{"formula": "Na2Ca2(CO3)3", "sg": "Amm2", "lab value": "refractive index = 1.555 (shortite, at 589 nm, single listed index)", "xc": "DFT-r2SCAN", "high-frequency dielectric constant ε∞": 2.46, "lattice contribution to the static dielectric constant": 4.49, "refractive index": 1.57, "double refraction": 0.038, "normal-incidence reflectance below the band gap": 0.049, "high-frequency polarizability α∞ [Å³ per formula unit]": 15.1}
{"formula": "Cu2MnSb", "sg": "P4/mmm", "xc": "DFT-r2SCAN", "Drude plasma frequency [eV]": 4.49, "root-mean-square Fermi velocity [×10⁵ m/s]": 5.27, "ρ0λ product [×10⁻¹⁶ Ω m²]": 14.2, "minimum plasma frequency [eV]": 4.09, "largest intraband plasma frequency [eV]": 5.19, "ρ × λ (best axis) [×10⁻¹⁶ Ω m²]": 10.6}
{"formula": "BaCr2Nb2O11", "sg": "C2", "xc": "r2SCAN+U", "electron effective mass along b [m_e]": 4.0, "me* (13° from c*) [m_e]": 22}
{"formula": "MgPdAg2", "sg": "P4/mmm", "xc": "DFT-r2SCAN", "perceptual lightness L*": 85, "CIELAB a*": 5, "b*": 16, "chroma C*": 17}